{"compound": "tetragonal Si2U", "method": "r2SCAN", "unit-cell volume (Z = 4) [Å³]": 223.3}
{"compound": "trigonal ordered MnI1.5Br0.5", "space_group": "P3m1", "method": "r²SCAN+rVV10", "unit cell volume [Å³]": 190.3, "number of atoms in the cell": 6}
{"compound": "Ca4Tb2Pb2CO", "space_group": "P4/mmm", "method": "r2SCAN", "volume of the unit cell [Å³]": 234.4, "number of atoms in the cell": 10, "volume per atom [Å³]": 23.44}
{"compound": "InSb3Se3Te3", "space_group": "Cm", "method": "PBE+D3(BJ)", "cell volume V (20 atoms) [Å³]": 570.3, "volume per atom [Å³]": 28.51}
{"compound": "tetragonal Cr3MoO12", "space_group": "P4mm", "method": "PBE", "volume of the conventional unit cell (16 atoms) [Å³]": 243.6, "volume per atom [Å³]": 15.23}
{"compound": "trigonal As2TeZr2", "space_group": "P-3m1", "method": "r²SCAN+rVV10", "unit cell volume (Z = 16) [Å³]": 1873}
{"compound": "tetragonal AuCuRu4Sc6", "space_group": "I4/mmm", "method": "r2SCAN", "conventional cell volume (24 atoms) [Å³]": 407.9, "volume per atom [Å³]": 16.99}
{"compound": "Co2Pd2Pt", "space_group": "I4mm", "method": "PET-OMat-S (machine-learned potential)", "cell volume V (10 atoms) [Å³]": 136.7}
{"compound": "orthorhombic Cu3O4Zn", "space_group": "Imm2", "method": "PBE", "volume of the conventional unit cell [Å³]": 181.6, "number of formula units Z": 2, "volume per atom [Å³]": 11.35}
{"compound": "tetragonal Ir4Mg3Zr", "space_group": "P4/mmm", "method": "SevenNet-0 (machine-learned potential)", "unit-cell volume (8 atoms) [Å³]": 129.4, "volume per atom [Å³]": 16.17}
{"compound": "monoclinic CsIn2Rb3Te4Tl2", "space_group": "Pm", "method": "OFR2", "unit cell volume (12 atoms) [Å³]": 494.8}
{"compound": "tetragonal Ge4HgIr8Li3", "space_group": "I4/mmm", "method": "PET-OMAD-S (machine-learned potential)", "conventional cell volume [Å³]": 439.2, "number of formula units Z": 2}